At the PBE level, triclinic NiSiP₂ in P-1, No. 2 shows a magnetic moment of 0.00 μB per formula unit. According to r2SCAN, tetragonal URh₂Si₂ in I4/mmm, No. 139 has a magnetic moment of 0.00 μB per formula unit. At the LDA (VWN) level, tetragonal UPd₂Si₂ in I4/mmm, No. 139 shows a magnetic moment of 0.00 μB per formula unit. At the r2SCAN level, LiMnNiSn in F-43m shows a magnetic moment of 4.06 μB per formula unit. At the r2SCAN+U+rVV10 level, monoclinic LiTlFe₂Cl₈ in C2/m, No. 12 shows a magnetic moment of 0.00 μB per formula unit. At the r2SCAN level, cubic perovskite SrSiO₃ shows a magnetic moment of 0.00 μB per formula unit. According to vdW-DF3-opt2, perovskite RbCoF₃ (remark: in its own antiferromagnetic order) has a magnetic moment of 0.00 μB per formula unit. At the LDA level, tetragonal FePt₅ in P4/mmm, No. 123 shows a magnetic moment of 3.29 μB per formula unit. According to optB88-vdW, hexagonal MnP₂ in P6/mmm, No. 191 (remark: not the ground state; doubtful: this method may have relaxed the cell to another structure than the given one) has a magnetic moment of 1.03 μB per formula unit. According to BEEF-vdW, Co2Si in P-62m has a magnetic moment of 1.76 μB per formula unit. At the r2SCAN+rVV10 level, tetragonal NaLiAc₂O₂Te₂ in P4/nmm, No. 129 shows a magnetic moment of 0.00 μB per formula unit. At the r2SCAN+U+rVV10 level, hexagonal CsVCl₃ in P6₃/mmc, No. 194 shows a magnetic moment of 0.00 μB per formula unit. At the r2SCAN level, monoclinic MnIrPt₆ in C2/m, No. 12 shows a magnetic moment of 0.00 μB per formula unit. At the r2SCAN level, NH4In4I5 in P-4 shows a magnetic moment of 0.00 μB per formula unit. At the r2SCAN level, rhombohedral MnRu₇Si₈ in R3, No. 146 shows a magnetic moment of 0.00 μB per formula unit. According to PBE, hexagonal VMnB in P-62m, No. 189 has a magnetic moment of 0.00 μB per formula unit.